First-principles data

## Pnma La2TiO5(001) on Pnma GeSe(001)
r2SCAN+rVV10 with HSE06 band edges results
valence band offset Ev(film) − Ev(substrate): -2.05 eV
conduction band offset Ec(film) − Ec(substrate): 1.71 eV

## orthorhombic B3 Ba5 Cl1 O9 (C222_1, #20), (011) surface plane
DFT-r2SCAN results
surface formation energy: 0.76 J/m2

## hexagonal Ir1 Ni5 (P-62m, #189), neutral missing nickel atom (VNi) (next to 3 Ir and 9 Ni), 36-atom cell, Ir-rich
DFT-PBEsol results
E_f: 1.74 eV

## tetragonal In2 Mg4 N1 (I4_1/amd, #141), neutral missing indium atom (VIn), 28-atom cell, from the pure elements
optB88-vdW results
remark: doubtful: it includes the strain energy of another functional's geometry
E_f: 1.15 eV

## MgAg5Zn2 (I4/mmm)
DFT-r2SCAN results
V/N: 16.6 Å^3/atom

## Hf6O (P-31m)
DFT-r2SCAN results
CIE 1976 lightness: 78
a* coordinate in CIELAB color space: -3
b* value: 0.00
C*: 3

## Mg4Al5 (P63/mmc)
DFT-r2SCAN results
hyperbolic bandwidth: 0.00 eV
⟨ε2^inter⟩ (800–2500 nm): 65

## monoclinic Co1 F9 V2 (C2, #5)
r2SCAN+U results
E_f: -2.88 eV per atom

## rhombohedral Na4 Sc3 Se8 V1 (R-3m, #166)
DFT-HSE06 results
calculated band-gap energy: 1.51 eV

## trigonal Au3 Br1 Cs2 (P-3m1, #164), (01-13) surface plane
r2SCAN+rVV10 results
work function Φ: 2.91 eV

## Ba3MgTa2O9 (P-3m1), electrons
HSE06+SOC results
maximum PF/τ at room temperature: 11 ×10¹⁰ W/(m K² s)
maximum PF/τ at 600 K: 34 ×10¹⁰ W/(m K² s)
maximum PF/τ at 900 K: 55 ×10¹⁰ W/(m K² s)

## TiN(100) [Fm-3m]/CaMg2Bi2(10-11) [P-3m1] junction
r2SCAN+rVV10 results
remark: this method failed a lab check: work of separation
work of separation (WoS): 0.722 J/m2